Q: What does r2SCAN give for BaCaZn2Ge2 in P-3m1?
A: The ρλ figure of merit along the worst transport axis is 202 ×10⁻¹⁶ Ω m².

Task: estimate the r2SCAN result for Mn6FeCo in P4/mmm.
Answer: ρλ figure of merit along the worst transport axis 30.2 ×10⁻¹⁶ Ω m² and charge-current spin polarization Pj -25 %

Task: estimate the r²SCAN+rVV10 result for La2Y2O in P4/mmm.
Answer: ρλ figure of merit along the worst transport axis 16.8 ×10⁻¹⁶ Ω m²

Task: estimate the r2SCAN result for Ti2TaPtN in P4/mmm.
Answer: ρλ figure of merit along the worst transport axis 16.5 ×10⁻¹⁶ Ω m² and charge-current spin polarization Pj -13 %

Q: What does r2SCAN give for Y3Zn3Al8 in Immm?
A: The ρλ figure of merit along the worst transport axis is 30.7 ×10⁻¹⁶ Ω m².

Q: What does r2SCAN give for BaTaS3 in Pnma?
A: The ρλ figure of merit along the worst transport axis is 21.6 ×10⁻¹⁶ Ω m².

Q: What does r2SCAN give for NdAuAl in Pnma?
A: The ρλ figure of merit along the worst transport axis is 25.0 ×10⁻¹⁶ Ω m².

Q: What does r2SCAN give for NiPt3Zn2 in P4/mmm?
A: The ρλ figure of merit along the worst transport axis is 41.6 ×10⁻¹⁶ Ω m².

Q: What does r2SCAN give for Ba3Sr2InAl5 in P-6m2?
A: The ρλ figure of merit along the worst transport axis is 49.6 ×10⁻¹⁶ Ω m² and the charge-current spin polarization Pj is 8 %.

Q: What does r2SCAN give for Sr2Pd5Au12 in R-3m?
A: The ρλ figure of merit along the worst transport axis is 22.7 ×10⁻¹⁶ Ω m².

Task: estimate the r2SCAN result for LaPdCuGa in R3m.
Answer: ρλ figure of merit along the worst transport axis 36.0 ×10⁻¹⁶ Ω m²

Q: What does r2SCAN give for CaCoAuP in P4/nmm?
A: The ρλ figure of merit along the worst transport axis is 48.7 ×10⁻¹⁶ Ω m².